V6Cr5Rh in #71 by DFT-r2SCAN => density 7.21 g/cm³
NaCuGe in #139 by DFT-r2SCAN => density 4.56 g/cm³, energy above competing phases 11 meV/atom, cohesive energy 3.08 eV/atom, states at Fermi level 0.16 per eV per atom
melt-quenched amorphous zinc tin oxide (Sn/(Zn+Sn) = 0.48) by r²SCAN+rVV10 (remark: a learned potential made the glass) => density 6.224 g/cm³, Young's modulus 119.125 GPa, mean coordination of the cations 5.116, mean bond length 2.038 Å, formation energy -1.687 eV/atom
melt-quenched amorphous B0.63Sr0.37Ox by r²SCAN+rVV10 (remark: a learned potential made the glass) => density 3.360 g/cm³, Young's modulus 49.274 GPa, mean coordination of the cations 4.792, mean bond length 2.104 Å, formation energy -2.877 eV/atom
AlF3 in Fd-3m by DFT-r2SCAN => density 2.49 g/cm³, energy above competing phases 20 meV/atom, cohesive energy 5.41 eV/atom; vs expt.: AlF3 (R-3c): cohesive energy = 5.35 eV per atom (heats of formation); AlF3 (trigonal, R-3c): density = 3.1 g/cm³
Be13B6 in C2/m by DFT-r2SCAN => density 2.07 g/cm³, cohesive energy 4.56 eV/atom, states at Fermi level 0.185 per eV per atom
211 MAX phase Hf2AlC by DFT-r2SCAN => density 9.94 g/cm³, energy above competing phases 24 meV/atom, cohesive energy 6.80 eV/atom, states at Fermi level 0.27 per eV per atom; vs expt.: density = 9.94 g/cm³ (theoretical density from lattice parameters)
Nb3SbS6 in #8 by r²SCAN+rVV10 => density 4.41 g/cm³, energy above competing phases 22 meV/atom, cohesive energy 5.26 eV/atom, states at Fermi level 0.34 per eV per atom
Si4TeS2 in #31 by r²SCAN+rVV10 => density 3.05 g/cm³, energy above competing phases 103 meV/atom, cohesive energy 4.23 eV/atom
LiOsGe4 in #140 by DFT-r2SCAN => density 8.49 g/cm³, energy above competing phases 12 meV/atom, cohesive energy 4.32 eV/atom, states at Fermi level 0.30 per eV per atom
YAu2 in #139 by DFT-r2SCAN => density 12.80 g/cm³, energy above competing phases -68 meV/atom, cohesive energy 4.56 eV/atom, states at Fermi level 0.36 per eV per atom
TlYP2Se6 in P21 by DFT-r2SCAN => density 5.12 g/cm³, energy above competing phases -32 meV/atom, cohesive energy 3.58 eV/atom
MnNb8O7 in #123 by DFT-r2SCAN => density 7.39 g/cm³, energy above competing phases 68 meV/atom, cohesive energy 6.54 eV/atom, states at Fermi level 0.23 per eV per atom
MoBr4Cl in #2 by r²SCAN+U+rVV10 => density 4.39 g/cm³, energy above competing phases 132 meV/atom
SrLaPt6P2 in #115 by DFT-r2SCAN => density 13.08 g/cm³, energy above competing phases -6 meV/atom, cohesive energy 5.70 eV/atom, states at Fermi level 0.42 per eV per atom
Cr5Te6Se2 in C2/m by DFT-PBEsol => density 6.561 g/cm³, mean distance to the nearest neighbour 2.572 Å, lattice constant a 11.92 Å, lattice constant b 7.628 Å, lattice constant c 8.760 Å, β of the conventional cell 131.2 °
Sc7As3Se6 in #123 by DFT-r2SCAN => density 4.66 g/cm³, energy above competing phases 60 meV/atom, cohesive energy 5.01 eV/atom
Mg15Hf48FeN16 in #42, no spin by DFT-r2SCAN => density 10.89 g/cm³, cohesive energy 5.89 eV/atom, states at Fermi level 0.517 per eV per atom
ScW2C3 in #194 by DFT-PBEsol => density 11.68 g/cm³, energy above competing phases 7 meV/atom, states at Fermi level 0.38 per eV per atom
CSi7 in I-42m by DFT-r2SCAN => density 2.527 g/cm³, mean distance to the nearest neighbour 2.096 Å, lattice constant a 5.173 Å, lattice constant c 10.24 Å, mean distance from the C site to its 4 nearest neighbours 1.947 Å
CoGaRhS4 in #91 by DFT-r2SCAN => density 5.03 g/cm³
amorphous Co75P25 by DFT-r2SCAN (remark: a learned potential made the glass) => density 7.93 g/cm³
Mn16PdCr7O32 in #2 by DFT-HSE06 => density 5.07 g/cm³
KCoGa2 in Cmme by DFT-r2SCAN => density 3.77 g/cm³, energy above competing phases 183 meV/atom, cohesive energy 2.82 eV/atom, states at Fermi level 0.43 per eV per atom